Within r²SCAN+rVV10, hexagonal CaAs [P-62m] (absolute temperature 300 K) is found to have a cubic forces at classical thermal displacements percent of harmonic of 21, a four phonon percent of heat carrying phonons scattering of 5 and a tunnelling percent of conductivity of 5.

rhombohedral AuRbF$_{6}$ [R-3] was studied in vdW-DF-C09 (remark: without LO-TO splitting), where its highest zone-center phonon equals 593 cm⁻¹.

Within a learned potential, on a structure that the potential relaxed and DFT didn't, SrBC2 [P21/c] is found to have a volume by a learned potential, on a structure that it relaxed and DFT didn't of 13.58 Å³ per atom, a formation energy by a learned potential, on a structure that it relaxed and DFT didn't of -0.285 eV per atom and an energy above rivals by a learned potential, on a structure that it relaxed and DFT didn't of 28 meV per atom.

rhombohedral Pd$_{6}$Ca$_{2}$SiB [R-3m] was studied in r2SCAN, where its resistivity times mean free path along worst axis equals 26.3 ×10⁻¹⁶ Ω m².

orthorhombic In$_{4}$AlP$_{4}$Bi [Imm2] was studied in PET-OMAD-S (machine-learned potential), where its lowest optical phonon at the zone centre (negative if imaginary) equals 28.76 cm⁻¹, its mean lattice thermal conductivity at 300 K equals 4.615 W/(m K) and its mean lattice thermal conductivity at 300 K with a single isotope of each element equals 4.622 W/(m K).

Within r2SCAN, Ba2YTaO6 [Fm-3m] is found to have a shear modulus of 88 GPa and a Young's modulus of 221 GPa.

monoclinic Sc$_{6}$GeSe$_{2}$S$_{3}$ [C2/m] was studied in r2SCAN, where its mean Bader basin volume (Sc) equals 11.1 Å³, its mean Bader basin volume (Ge) equals 29.2 Å³, its mean Bader basin volume (Se) equals 28.5 Å³ and its mean Bader basin volume (S) equals 25.6 Å³.

Within r2SCAN, Fe3CoPtNi [P4mm] (remark: doubtful: it includes the strain energy of another functional's geometry) is found to have a formation energy of -0.1 eV per atom.

triclinic ICl$_{3}$ [P-1] was studied in r²SCAN+rVV10, where its electron effective mass equals 0.68 electron masses.

monoclinic Mo$_{2}$KO$_{2}$F$_{9}$ [P2/c] was studied in r²SCAN+rVV10 shifted to the HSE06 gap, where its onset of direct absorption at 1 per μm equals 5.47 eV, its computed onset above band gap equals 0.09 eV, its onset of direct absorption at 10 per μm equals 6.27 eV, its direct absorption at 589 nm equals 0.00 per μm and its efficiency of an ideal solar cell 0.5 μm thick by direct absorption equals 0.0 %.

Within r2SCAN, tetragonal In$_{5}$PdZr [P4/mmm] is found to have a states at the Fermi level per eV per atom of its element (Zr 4d) of 0.83, a states at the Fermi level per eV per atom of its element (Pd 4d) of 0.16, a states at the Fermi level per eV per atom of its element (In 5s) of 0.087 and a states at the Fermi level per eV per atom of its element (In 5p) of 0.21.

orthorhombic Ta$_{2}$CaO$_{6}$ was studied in r2SCAN, where its shear modulus equals 85 GPa and its Young's modulus equals 213 GPa.

Within optB86b-vdW, orthorhombic PbHf$_{2}$ [Cmcm] (lattice fixed to that of Ti$_{2}$Pb) is found to have a computed band gap of 0.0 eV.

monoclinic NiCuSe$_{4}$ [P2$_{1}$/c] was studied in r2SCAN, where its volume equals 19 Å³ per atom.

A Ca-site vacancy in scheelite-type CaSeO$_{4}$ (μ$_{i}$ fixed by the host's decomposition phases) was studied in r²SCAN with HSE06 band edges (remark: further charges may be stable), where its formation energy with Fermi level in mid gap equals 2.16 eV.

SnPtS3Se [Cm] (+2% uniaxial strain along [001]) was studied in HSE06+D3(BJ), where its volume equals 21 Å³ per atom.